{"compound": "tetragonal GaAl₂P₂Sb", "space_group": "I-4m2", "method": "r2SCAN", "remark": "doubtful", "hole mass (harmonic mean over directions) [m_e]": 0.251}
{"compound": "monoclinic ZrMo₅", "space_group": "C2/m", "method": "r2SCAN", "states at the Fermi level per eV per atom of its element (Zr 4d)": 0.34, "states at the Fermi level per eV per atom of its element (Mo 4d)": 0.42}
{"compound": "tetragonal LiGeBO₄", "space_group": "I-4", "system": "negative charge carriers (e⁻)", "method": "HSE06+SOC", "Seebeck coefficient at 900 K (doping 1e+18 per cm³) [μV/K]": -567, "Seebeck coefficient at 900 K (doping 1e+19 per cm³) [μV/K]": -370, "Seebeck coefficient at 900 K (doping 1e+20 per cm³) [μV/K]": -184}
{"compound": "RhGeO4", "space_group": "I41md", "method": "r2SCAN", "magnetisation [T]": 0.20, "spin polarisation at Fermi level [%]": -75}
{"compound": "CaTiSiGeO7", "space_group": "P1", "method": "HSE06+BSE", "binding energy of the lowest direct exciton [eV]": 1.251, "energy of the lowest bright exciton [eV]": 3.824, "refractive index at 589 nm with excitons": 2.026}
{"compound": "tetragonal Y₂ScZn₂", "space_group": "P4/mbm", "method": "r2SCAN", "mean Bader basin volume (Y) [Å³]": 18.3, "mean Bader basin volume (Sc) [Å³]": 19.9, "mean Bader basin volume (Zn) [Å³]": 31.2}
{"compound": "monoclinic Se₃S₂", "space_group": "Cc", "method": "r2SCAN+rVV10", "formation energy [eV/atom]": 0.1}
{"compound": "cubic Cu₃CdO₄", "space_group": "Pm-3n", "method": "r2SCAN+U", "strength of the strongest infrared line [km/mol per formula unit]": 1860, "strength per volume of all the infrared lines [km/mol per Å³]": 43.28, "share of the strongest infrared line in the strength of all [%]": 50, "highest vibration at Γ, without the longitudinal shift [cm⁻¹]": 562}
{"compound": "Na4HgTl3", "space_group": "P-4m2", "method": "r2SCAN", "states at the Fermi level per eV per atom of its element (Hg 5d)": 0.012, "states at the Fermi level per eV per atom of its element (Tl 6s)": 0.020, "states at the Fermi level per eV per atom of its element (Tl 6p)": 0.49}
{"compound": "orthorhombic MnTa₂O₆", "space_group": "Pbcn", "method": "r2SCAN+U", "remark": "without LO-TO splitting", "highest zone-center phonon frequency [cm-1]": 876}
{"compound": "monoclinic C₁₂H₁₆Br₂CuN₈", "space_group": "C2/c", "method": "r2SCAN+rVV10 shifted to the HSE06 gap", "onset of direct absorption at 1 per μm [eV]": 4.34, "calculated onset above band gap [eV]": 0.34, "onset of direct absorption at 10 per μm [eV]": 6.50, "direct absorption at 589 nm [per μm]": 0.00, "efficiency of an ideal solar cell 0.5 μm thick by direct absorption [%]": 0.0}
{"compound": "CaB4O7", "space_group": "Pmn21", "system": "Li on Ca's site", "method": "r2SCAN with HSE06 band edges", "remark": "further charges may be stable", "emission width at 300 K (electron capture at charge 0) [eV]": 0.98}
{"compound": "Sr3SnN", "space_group": "C2/m", "method": "r2SCAN+rVV10", "volume [Å³/atom]": 30}
{"compound": "GdPtAs", "space_group": "P63/mmc", "method": "r2SCAN", "magnetisation [T]": 1.34, "spin polarisation at Fermi level [%]": 34}
{"compound": "NdSmCl3", "space_group": "C2/m", "method": "r2SCAN+rVV10", "electron density of states mass [m_e]": 4.0, "effective density of conduction states at 300 K [per cm³]": 2e+20, "distance to the next conduction band [eV]": 0.11, "hole mass [m_e]": 2.6, "hole density of states mass [m_e]": 4.0, "effective density of valence states at 300 K [per cm³]": 2e+20}
{"compound": "pyrochlore Ca₂Ta₂O₇", "method": "the study of doping limits (r2SCAN, against HSE06's band edges)", "n-type doping limit below the conduction-band bottom [eV]": 0.31, "p-type doping limit above the valence-band top [eV]": 0.74, "lower doping limit [eV]": 0.31}
{"compound": "monoclinic C₁₂H₈CuN₄O₂", "space_group": "P2₁", "method": "r2SCAN+rVV10", "elastic constant (C46) [GPa]": -0.9}
{"compound": "monoclinic FeAs₄", "space_group": "C2/m", "system": "valence-band holes", "method": "r2SCAN+SOC", "remark": "The undoped crystal's own electrons and holes change the coefficient by 10 μV/K or more up to 10¹⁸ per cm³ at 300 K, up to 10¹⁹ at 600 K and up to 10²⁰ at 900 K, and the second set's often at heavier doping and lower temperature too. Those values hang on the gap, and on giving electrons and holes the same relaxation time. r2SCAN usually makes a gap too narrow. HSE06 gives these bands a gap of 0.66 eV", "Seebeck coefficient at 300 K (doping 1e+18 per cm³) [μV/K]": 419, "Seebeck coefficient at 300 K (doping 1e+19 per cm³) [μV/K]": 243, "Seebeck coefficient at 300 K (doping 1e+20 per cm³) [μV/K]": 77, "Seebeck coefficient at 300 K (doping 1e+21 per cm³) [μV/K]": 36}
{"compound": "La3YO6", "space_group": "R-3", "system": "Y on La's site, in the growth that favours it most", "method": "r2SCAN with HSE06 band edges", "formation energy with Fermi level at valence band top (charge +1) [eV]": -0.36, "formation energy with Fermi level at valence band top (charge 0) [eV]": 0.29, "formation energy with Fermi level at valence band top (charge -1) [eV]": 5.42, "formation energy with Fermi level at valence band top (charge -2) [eV]": 11.53}
{"compound": "trigonal PdPtGe", "space_group": "P3m1", "system": "(11-20) face, 4.1 Å slab", "method": "r2SCAN", "remark": "doubtful", "density of states within about 0.2 eV of the Fermi level [states/eV per atom]": 0.591}
{"compound": "Y2CoNiZn", "space_group": "Imm2", "method": "r2SCAN", "elastic constant (C44) [GPa]": 25.2, "elastic constant (C55) [GPa]": 45.0, "elastic constant (C66) [GPa]": 38.5}
{"compound": "tetragonal CoRh₄Ir₄", "space_group": "I4/mmm", "method": "r2SCAN", "nearest neighbours (Co–Rh) [Å]": 2.65, "nearest neighbours (Ir–Ir) [Å]": 2.66}
{"compound": "tetragonal LaSeS", "space_group": "P4/nmm", "method": "r2SCAN", "bulk modulus [GPa]": 78}
{"compound": "orthorhombic Sr₃RhP₂", "space_group": "Pnma", "method": "r2SCAN+rVV10", "plasma frequency [eV]": 2.04, "rms Fermi velocity [×10⁵ m/s]": 3.41, "resistivity times mean free path [×10⁻¹⁶ Ω m²]": 43.7, "lowest plasma frequency [eV]": 0.35, "highest plasma frequency [eV]": 3.48, "resistivity times mean free path along best axis [×10⁻¹⁶ Ω m²]": 15.4}
{"compound": "monoclinic Ca₂P₂S₆", "space_group": "P2₁/c", "system": "calculated at 300 K", "method": "r2SCAN", "lattice thermal conductivity [W/(m K)]": 1.3, "isotopically pure lattice thermal conductivity [W/(m K)]": 1.3, "lattice thermal conductivity in 100 nm grains [W/(m K)]": 1.1, "lattice thermal diffusivity [mm²/s]": 0.81, "isochoric heat capacity [MJ/(m³ K)]": 1.60, "heat capacity weighted anharmonic linewidth percent of frequency": 2.7}
{"compound": "monoclinic Ac₂HgO₄", "space_group": "C2/m", "method": "r2SCAN", "electrons per atom (filled shells, O 2p)": 4.8, "band centre from the valence band top (filled shells, O 2p) [eV]": -1.41}
{"compound": "hexagonal AgAuCr₂Se₄", "space_group": "P-6m2", "method": "r2SCAN", "mean Bader basin volume (Ag) [Å³]": 27.5, "mean Bader basin volume (Au) [Å³]": 29.0, "mean Bader basin volume (Cr) [Å³]": 10.6, "mean Bader basin volume (Se) [Å³]": 25.9}
{"compound": "CoRu2Sb", "space_group": "Fm-3m", "method": "PBEsol", "elastic constant C12 [GPa]": 196.2, "elastic constant C44 [GPa]": 109.8, "largest spin moment on one atom [μB]": 1.819, "Poisson's ratio (Hill average)": 0.338, "longitudinal speed of sound in a polycrystal [km/s]": 5.588, "transverse speed of sound in a polycrystal [km/s]": 2.764}
{"compound": "tetragonal CuInS₂(110)/cubic BeTe(110) heterointerface", "method": "r2SCAN+rVV10 with HSE06 band edges", "remark": "this method missed its lab check", "conduction offset (film less substrate) [eV]": -1.62}
{"compound": "W(111) (Pm-3n) on a tetragonal Sr₃SiO₅(101) substrate", "method": "r2SCAN+rVV10", "remark": "this method failed a lab check: work of separation", "work of separation [J/m²]": 2.32}
{"compound": "tetragonal Cd₂OS", "space_group": "I-42d", "system": "negative charge carriers (e⁻)", "method": "r2SCAN+SOC", "remark": "The undoped crystal's own electrons and holes change the coefficient by 10 μV/K or more up to 10¹⁸ per cm³ at 900 K, and the second set's often at heavier doping and lower temperature too. Those values hang on the gap, and on giving electrons and holes the same relaxation time. r2SCAN usually makes a gap too narrow. HSE06 gives these bands a gap of 1.33 eV", "Seebeck coefficient at 600 K (doping 1e+18 per cm³) [μV/K]": -313, "Seebeck coefficient at 600 K (doping 1e+19 per cm³) [μV/K]": -141, "Seebeck coefficient at 600 K (doping 1e+20 per cm³) [μV/K]": -48}
{"compound": "A-site-ordered BaYMn₂O₆", "space_group": "C2/m", "method": "r2SCAN+U", "bulk modulus [GPa]": 166}